We ran r²SCAN+rVV10 on Sc₂Al₂BiSb (I4mm) and found that its energy of formation is -0.50 eV per atom. We ran r²SCAN+rVV10 on CsSn₉Se₁₈ (P3̄m1) and found that its energy of formation is -0.48 eV per atom. When Nb2Ga (P-62m) is calculated with WC (remark: doubtful: it includes the strain energy of another functional's geometry), the energy of formation is -0.20 eV per atom. We ran SevenNet-0 (machine-learned potential) on CsRb₂ReO₄ (P4̄2c) and found that its energy of formation is -1.57 eV per atom. When Tl₂V₈O₂₁ (C2/m) is calculated with r2SCAN, the energy of formation is -2.36 eV per atom. We ran r²SCAN+D3(BJ)-ATM+SOC on In₄NAs₃ (Pmm2) and found that its energy of formation is -0.20 eV per atom. When Zr3C2N (P-3m1) is calculated with r2SCAN, the energy of formation is -1.41 eV per atom. We ran HSE06+D3 on BiSe₂ (C2/m) and found that its energy of formation is -0.35 eV per atom. When Mg₂GaPN₄ (Pmn2₁) is calculated with r2SCAN, the energy of formation is -0.97 eV per atom. We ran r2SCAN on ScIrAl₅ (P4/mmm) and found that its energy of formation is -0.69 eV per atom. We ran r2SCAN on LiTiRhGe (F4̄3m) and found that its energy of formation is -0.79 eV per atom. We ran r2SCAN on In₂Nb₅N₆ (P6̄m2) and found that its energy of formation is -0.95 eV per atom.